DFT results

With r2SCAN+rVV10, we obtain for CrSn2O4(PO4)2 [P21/c] a net moment per formula unit of 0.00 μB. With r²SCAN, we obtain for the barium scandium selenide BaSc$_{6}$Se$_{9}$ [P$\bar{3}$1m] a net moment per formula unit of 0.00 μB. Calculations on the manganese nickel silicide MnNi$_{2}$Si [P4$_{2}$/mmc] with PW91 (remark: not the ground state) yield a net moment per formula unit of 3.69 μB. With GGA-PBEsol, we obtain for the strontium rhodium chloride SrRhCl$_{6}$ [R$\bar{3}$m] (remark: another spin order may be lower) a net moment per formula unit of 1.00 μB. Calculations on monoclinic LiVO$_{3}$ [C2/c] with r²SCAN yield a net moment per formula unit of 0.00 μB. Calculations on the nickel chromium molybdenum oxide Ni$_{2}$CrMoO$_{8}$ [Amm2] with r²SCAN yield a net moment per formula unit of 0.00 μB. Calculations on the Fe-Pt-Mn compound Fe$_{5}$Pt$_{4}$Mn [Pmmm] with r²SCAN (remark: another spin order may be lower) yield a net moment per formula unit of 20.28 μB. Calculations on the rhenium rhodium cobalt silicide ReRhCoSi [F$\bar{4}$3m] with OFR2 (remark: another spin order may be lower) yield a net moment per formula unit of 1.86 μB. With GGA-PBEsol, we obtain for the Ti-Ru compound Ti$_{3}$Ru$_{5}$ [Im$\bar{3}$m] (remark: another spin order may be lower) a net moment per formula unit of 1.44 μB. With AM05, we obtain for MnB4 [Pnnm] a net moment per formula unit of 0.50 μB. With r²SCAN, we obtain for K$_{2}$Mg$_{4}$SiAs$_{2}$ [I4/mmm] a net moment per formula unit of 0.00 μB. With r²SCAN, we obtain for the magnesium niobium nitride Mg$_{2}$NbN$_{3}$ [Imm2] a net moment per formula unit of 0.00 μB.